Calculated properties

Na2B12H12 (P21/c); r2SCAN meta-GGA; largest phonon frequency in the Brillouin zone: 2602 cm-1; phonon band center: 983 cm-1; Debye temperature θD from the average phonon frequency: 1886 K; max. phononic bandgap width: 1419 cm-1; E_ZPE: 182.8 meV atom⁻¹; specific heat cv at 298 K: 1.30 kJ/(kg K)
MnSb2S4 (Pnma); r2SCAN meta-GGA; largest phonon frequency in the Brillouin zone: 353 cm-1; highest zone-centre LO frequency: 353 cm-1
rhombohedral SiAsSe3 (R-3); r2SCAN+rVV10; largest phonon frequency in the Brillouin zone: 546 cm-1; phonon band center: 182 cm-1; Debye temperature θD from the average phonon frequency: 349 K; max. phononic bandgap width: 124 cm-1; E_ZPE: 33.9 meV atom⁻¹; specific heat cv at 298 K: 0.336 kJ/(kg K)
hexagonal Gd3CuSiS7 (P63); r2SCAN meta-GGA; largest phonon frequency in the Brillouin zone: 569 cm-1; highest zone-centre LO frequency: 567 cm-1; phonon band center: 218 cm-1; Debye temperature θD from the average phonon frequency: 419 K; max. phononic bandgap width: 96 cm-1; E_ZPE: 40.6 meV atom⁻¹
AgCuScF6 (C2/c); r2SCAN meta-GGA; largest phonon frequency in the Brillouin zone: 578 cm-1; highest zone-centre LO frequency: 578 cm-1; phonon band center: 245 cm-1; Debye temperature θD from the average phonon frequency: 469 K; max. phononic bandgap width: 45 cm-1; E_ZPE: 45.5 meV atom⁻¹
triclinic Mg2Ta2O7 (P-1); r2SCAN meta-GGA; largest phonon frequency in the Brillouin zone: 949 cm-1; highest zone-centre LO frequency: 948 cm-1; phonon band center: 386 cm-1; Debye temperature θD from the average phonon frequency: 740 K; max. phononic bandgap width: 15 cm-1; E_ZPE: 71.8 meV atom⁻¹
hexagonal Nb2CP (P63/mmc); r2SCAN meta-GGA; largest phonon frequency in the Brillouin zone: 611 cm-1; phonon band center: 321 cm-1; Debye temperature θD from the average phonon frequency: 615 K; max. phononic bandgap width: 120 cm-1; E_ZPE: 59.6 meV atom⁻¹; specific heat cv at 298 K: 0.351 kJ/(kg K)
tetragonal Ag2GaAlO4 (I-4); r2SCAN meta-GGA; largest phonon frequency in the Brillouin zone: 834 cm-1; highest zone-centre LO frequency: 826 cm-1; phonon band center: 334 cm-1; Debye temperature θD from the average phonon frequency: 640 K; max. phononic bandgap width: 181 cm-1; E_ZPE: 62.1 meV atom⁻¹
monoclinic PtSeS (P21/m); r2SCAN+rVV10; largest phonon frequency in the Brillouin zone: 336 cm-1; highest zone-centre LO frequency: 330 cm-1; phonon band center: 208 cm-1; Debye temperature θD from the average phonon frequency: 399 K; max. phononic bandgap width: 50 cm-1; E_ZPE: 38.7 meV atom⁻¹
γ-Ca2SiO4 (Pnma); r2SCAN meta-GGA; largest phonon frequency in the Brillouin zone: 1014 cm-1; highest zone-centre LO frequency: 1014 cm-1; phonon band center: 415 cm-1; Debye temperature θD from the average phonon frequency: 796 K; max. phononic bandgap width: 233 cm-1; E_ZPE: 77.2 meV atom⁻¹
B2 MgPd; r2SCAN meta-GGA; largest phonon frequency in the Brillouin zone: 315 cm-1; phonon band center: 181 cm-1; Debye temperature θD from the average phonon frequency: 347 K; max. phononic bandgap width: 88 cm-1; E_ZPE: 33.7 meV atom⁻¹; specific heat cv at 298 K: 0.354 kJ/(kg K)
monoclinic C2H3K2O5P (P21/c); r2SCAN+rVV10; largest phonon frequency in the Brillouin zone: 3088 cm-1; phonon band center: 761 cm-1; Debye temperature θD from the average phonon frequency: 1460 K; max. phononic bandgap width: 806 cm-1; E_ZPE: 141.6 meV atom⁻¹; specific heat cv at 298 K: 0.822 kJ/(kg K)